S2 Si2 Te1 in Cc, #9 was studied in perturbation theory (r2SCAN), where its ε∞ used in AMSET equals 6.0.
Within perturbation theory (r2SCAN), ordered PbAs0.25P0.75 in R-3, #148 is found to have an ε∞ used in AMSET of 11.0.
Within perturbation theory (r2SCAN), spinel zinc gallate is found to have an ε∞ used in AMSET of 3.8.
Within perturbation theory (r2SCAN), Cu2 S4 Sn1 Tl2 in Ibam, #72 is found to have an ε∞ used in AMSET of 9.3.
N6 Sc1 Y5 in C2/m, #12 was studied in perturbation theory (r2SCAN), where its ε∞ used in AMSET equals 9.7.
platinum disulfide in P-3m1, #164 (temperature: 600, bands: hse06, carriers: holes, doping: 19) was studied in perturbation theory (r2SCAN), where its ε∞ used in AMSET equals 14.9.
Ba2 Ga1 Te5 Y1 in Cmc2_1, #36 was studied in perturbation theory (r2SCAN), where its ε∞ used in AMSET equals 7.6.
ordered Mg0.5Zn0.5Sb2 in F222, #22 (temperature: 600, bands: hse06, carriers: holes, doping: 19) was studied in perturbation theory (r2SCAN), where its ε∞ used in AMSET equals 18.1.